When KLaTi2O6 [Imm2] is calculated with GGA-PBEsol, the formation energy is -3.14 eV/atom. We ran r²SCAN on orthorhombic CrAsSe [Pca21] and found that its formation energy is -0.53 eV/atom. When tetragonal YScIn6 [P4/mmm] is calculated with r²SCAN, the formation energy is -0.46 eV/atom. When Pd4Ge [Cmmm] is calculated with r²SCAN, the formation energy is -0.33 eV/atom. We ran r²SCAN on monoclinic In2GaP2Bi [Cm] and found that its formation energy is -0.22 eV/atom. When Rb3FeS3 [P21/c] is calculated with r2SCAN+rVV10, the formation energy is -1.19 eV/atom. When NaSr3FeO6 [R-3c] is calculated with r2SCAN+U, the formation energy is -2.42 eV/atom. When monoclinic Zn3Cd3Se5Te [C2/m] is calculated with r²SCAN, the formation energy is -0.51 eV/atom. We ran r²SCAN on rhombohedral Cs2Li2PuO6 [R-3m] and found that its formation energy is -2.06 eV/atom. When tetragonal Cu2BeSnTe4 [I-4] is calculated with HSE06+D3, the formation energy is -0.24 eV/atom. When monoclinic Sr2LaInTe4 [P2/m] is calculated with r2SCAN+rVV10, the formation energy is -1.59 eV/atom. We ran r²SCAN on orthorhombic Y4SnCBi [Cmcm] and found that its formation energy is -0.84 eV/atom.